First-principles data

formula; space group; functional; result
C6H4Cu2N4S2; P21/c; r2SCAN+rVV10; "EFG Vzz (Cu) 4.44 ×10²¹ V/m²; asymmetry parameter of the electric field gradient at Cu 0.92; magnitude of the Cu quadrupole coupling constant 23.6 MHz; highest zero-field quadrupole resonance frequency of the Cu nuclei 13.4 MHz; EFG Vzz (S) 21.3 ×10²¹ V/m²; asymmetry parameter of the electric field gradient at S 0.21"
tetragonal Al2MnNi; #123; r²SCAN; "EFG Vzz (Mn) 4.14 ×10²¹ V/m²; asymmetry parameter of the electric field gradient at Mn 0.00; magnitude of the Mn quadrupole coupling constant 33.0 MHz; highest zero-field quadrupole resonance frequency of the Mn nuclei 9.91 MHz; EFG Vzz (Ni) 1.39 ×10²¹ V/m²; asymmetry parameter of the electric field gradient at Ni 0.00"
orthorhombic Al4MnSr; #51; r²SCAN; "EFG Vzz (Sr) 1.69 ×10²¹ V/m²; asymmetry parameter of the electric field gradient at Sr 0.59; magnitude of the Sr quadrupole coupling constant 12.5 MHz; highest zero-field quadrupole resonance frequency of the Sr nuclei 2.02 MHz; EFG Vzz (Mn) 2.28 ×10²¹ V/m²; asymmetry parameter of the electric field gradient at Mn 0.94"
tetragonal AlNNiSc; #129; r²SCAN; "EFG Vzz (N) -1.37 ×10²¹ V/m²; asymmetry parameter of the electric field gradient at N 0.00; magnitude of the N quadrupole coupling constant 0.677 MHz; highest zero-field quadrupole resonance frequency of the N nuclei 0.508 MHz"
Li2ScPaTe4; P2/m; r2SCAN+rVV10; "EFG Vzz (Sc) -0.54 ×10²¹ V/m²; asymmetry parameter of the electric field gradient at Sc 0.65; magnitude of the Sc quadrupole coupling constant 2.85 MHz; highest zero-field quadrupole resonance frequency of the Sc nuclei 0.584 MHz"
orthorhombic AcAgPb2S4; #63; r2SCAN+rVV10; "EFG Vzz (Ag) -3.61 ×10²¹ V/m²; asymmetry parameter of the electric field gradient at Ag 0.98; EFG Vzz (Pb) -2.03 ×10²¹ V/m²; asymmetry parameter of the electric field gradient at Pb 0.27; EFG Vzz (Ac) -26.9 ×10²¹ V/m²; asymmetry parameter of the electric field gradient at Ac 0.37"
monoclinic Cl3CsInTl; #12; r2SCAN+rVV10; "EFG Vzz (In) -6.50 ×10²¹ V/m²; asymmetry parameter of the electric field gradient at In 0.26; magnitude of the In quadrupole coupling constant 121 MHz; highest zero-field quadrupole resonance frequency of the In nuclei 20.1 MHz"
orthorhombic Au4BiIn2Sn; #69; r²SCAN; "EFG Vzz (In) -2.95 ×10²¹ V/m²; asymmetry parameter of the electric field gradient at In 0.45; magnitude of the In quadrupole coupling constant 55.0 MHz; highest zero-field quadrupole resonance frequency of the In nuclei 9.01 MHz; EFG Vzz (Sn) -7.63 ×10²¹ V/m²; asymmetry parameter of the electric field gradient at Sn 0.73"
monoclinic AgO6RuV; #15; r²SCAN; "EFG Vzz (V) -4.05 ×10²¹ V/m²; asymmetry parameter of the electric field gradient at V 0.44; magnitude of the V quadrupole coupling constant 5.09 MHz; highest zero-field quadrupole resonance frequency of the V nuclei 1.07 MHz"
AgMgInF6; P42nm; r²SCAN; "EFG Vzz (In) 2.22 ×10²¹ V/m²; asymmetry parameter of the electric field gradient at In 0.24; magnitude of the In quadrupole coupling constant 41.4 MHz; highest zero-field quadrupole resonance frequency of the In nuclei 6.87 MHz"
orthorhombic As2InNaRb2; #72; r2SCAN+rVV10; "EFG Vzz (As) -14.4 ×10²¹ V/m²; asymmetry parameter of the electric field gradient at As 0.06; magnitude of the As quadrupole coupling constant 108 MHz; highest zero-field quadrupole resonance frequency of the As nuclei 54.1 MHz"
tetragonal CaGeNi2P; #107; r²SCAN; "EFG Vzz (Ca) -0.61 ×10²¹ V/m²; asymmetry parameter of the electric field gradient at Ca 0.00; magnitude of the Ca quadrupole coupling constant 0.606 MHz; highest zero-field quadrupole resonance frequency of the Ca nuclei 0.130 MHz; EFG Vzz (Ni) -1.10 ×10²¹ V/m²; asymmetry parameter of the electric field gradient at Ni 0.99"